Simulation summary

CaNiTa2N4 [Cmcm, No. 63] was studied in r2SCAN, where its Ni–N nearest-neighbor distance equals 1.92 angstrom, its Ta–N nearest-neighbor distance equals 2.09 angstrom and its Ca–N nearest-neighbor distance equals 2.32 angstrom.

Within r2SCAN+U, PbCdMn2F8 [Cmmm] is found to have a Mn–F nearest-neighbor distance of 2.08 angstrom, a Cd–F nearest-neighbor distance of 2.22 angstrom and a Pb–F nearest-neighbor distance of 2.40 angstrom.

Within r2SCAN+rVV10, CsTbCdTe3 [Cmcm, No. 63] is found to have a Cd–Te nearest-neighbor distance of 2.79 angstrom, a Tb–Te nearest-neighbor distance of 3.12 angstrom and a Cs–Te nearest-neighbor distance of 3.81 angstrom.

Sr2Ca7 [P-62m, No. 189] was studied in r2SCAN, where its closest Ca–Ca contact distance equals 3.85 angstrom and its Sr–Ca nearest-neighbor distance equals 3.85 angstrom.